Computed values

compound	space group	system	functional	surface EA [eV]
rhombohedral In2(CN2)3 (11-20)	R-3c	outermost layer CN4, subsurface 2 C, from the bulk band edges	HSE06	4.40
ZnInAlO4	Cmcm	(010) surface, ending in 2 O over Zn, from the bulk band edges	HSE06	5.37
rhombohedral Al4NP3 (11-20)	R3m	film 7.4 angstroms in thickness	LDA	4.32
trigonal Ba3Si6O12N2 (0001)	P-3	outermost layer half a plane of Ba, subsurface Ba and 3 O, from the bulk band edges	r2SCAN	-0.85
trigonal La6ZnGe2S14 (11-20)	P3	outermost layer La, subsurface La and S, from the bulk band edges	HSE06	1.92
SrFe(PO4)F2	P21/c	(010) surface, ending in O over Sr, from the bulk band edges	r2SCAN+U	3.70
tetragonal GaCrNbO6 (100)	P4_2nm	outermost layer 3 O, subsurface GaCrNb, from the bulk band edges	r2SCAN	6.71
tetragonal ordered Sn0.25Ge0.5Si0.25 (101)	I-42d	outermost layer half a plane of Ge, subsurface Sn, from the bulk band edges	r2SCAN	3.76